Calculated properties

[r²SCAN shifted to the HSE06 gap] orthorhombic TaNpRbO₆ (Imma, No. 74): refractive index na at 589 nm = 2.12, refractive index along the b axis at 589 nm = 2.11, refractive index along the c axis at 589 nm = 2.09
[hybrid DFT (HSE06)] alphaII-vanadium oxyphosphate: electronic part of the relative permittivity (εel) = 3.99, index of refraction = 2.00, birefringence Δn = 0.183, reflectance in the transparent region below the gap = 0.111, αe = 9.11 Å³ per formula unit
[isotropic Eliashberg theory in r²SCAN] alpha-ThSi2-type strontium disilicide: superconducting critical temperature Tc (isotropic Migdal–Eliashberg, r2SCAN, with any spin–orbit coupling correction) = 0.3 K
[DFT (r2SCAN)] monoclinic UCr₂Na₂Se₆ (C2/m, No. 12): energy above the hull (EAH) = 8 meV/atom, cohesive energy = 3.93 eV atom⁻¹, mass per unit volume = 5.37 g/cm³, ΔHf (incl. SOC) = -1.227 eV atom⁻¹
[hybrid DFT (HSE06)] trigonal PtKAtO₆ (P312, No. 149): theoretical electronic band gap = 2.09 eV
[DFT (r2SCAN)] Mg3TiPd12 (P4/mmm): shear elastic modulus = 47.5 GPa, Young modulus = 129 GPa, Poisson ratio = 0.36, mass per unit volume = 9.61 g/cm³, modulus of hydrostatic compression = 152 GPa, AU = 2.0
[r²SCAN+rVV10] rhombohedral Ag₃K₂CsSb₂ (R-3m, No. 166): average volume per atom = 31.7 Å³/atom
[r²SCAN+rVV10] orthorhombic CdYFrS₃ (Cmcm, No. 63): hole mass along the b-axis = 1.3 m_0, mh* along a = 1.7 m_0, c-axis hole mass mh,c = 2.4 m_0
[DFT (r2SCAN)] layered perovskite TiLaNaO₄: vibrational free energy at 50 K = 57 meV/atom, vibrational free energy at 100 K = 55 meV/atom, vibrational free energy at 200 K = 44 meV/atom, vibrational free energy at 298 K = 23 meV/atom, vibrational free energy at 600 K = -76 meV/atom, vibrational free energy at 1000 K = -264 meV/atom
[r²SCAN+rVV10] Cu(110)/1L-ZrNCl junction: energy per unit area to separate the interface into unrelaxed slabs = 0.501 J m-2, vertical distance between the monolayer and the surface = 2.466 Å, contact work function = 4.475 eV
[DFT (r2SCAN)] monoclinic LiNa₂O₃ (Cm, No. 8): highest Gamma-point phonon wavenumber of the calculated cell = 882.7 cm-1
[DFT (r2SCAN)] cubic barium lithium hydride (Pm-3m, No. 221): energy above the hull (EAH) = 0.0 meV/atom, cohesive energy = 2.75 eV atom⁻¹, mass per unit volume = 3.82 g/cm³ [experiment: density 3.756 g/cm³ (perovskite, X-ray powder diffraction)]
[DFT (r2SCAN)] BaLa(BO3)2 (R-3): theoretical full band gap of the gapped spin channel = 5.59 eV
[DFT (r2SCAN)] orthorhombic Al₃InNb₁₂ (Pmmm, No. 47): CIELAB lightness L* = 81, a* coordinate in CIELAB color space = 2, b* value = 2, colour coordinate C* (CIELAB) = 3
[DFT (r2SCAN)] hexagonal In₂CoTi₆ (P-62m, No. 189): principal component of the electric field gradient at the cobalt site = 9.83 ×10²¹ V/m², quadrupole asymmetry parameter for cobalt = 0.03, magnitude of CQ(Co) = 99.8 MHz, frequency of the uppermost Co NQR line = 21.4 MHz, principal component of the electric field gradient at the indium site = 15.8 ×10²¹ V/m², quadrupole asymmetry parameter for indium = 0.02
[Boltzmann equation in the hybrid HSE06] orthorhombic TiMnBiO₅ (Pbam, No. 55), temperature: 300 (remark: without scattering by spins): average lattice thermal conductivity at 300 K from the Boltzmann transport equation (HSE06) = 2.17 W/m-K, lowest principal lattice thermal conductivity (LTC) at 300 K from an HSE06 phonon BTE calculation = 1.76 W/m-K, ratio of largest to smallest principal lattice thermal conductivity at 300 K from the phonon Boltzmann equation at the HSE06 level = 1.57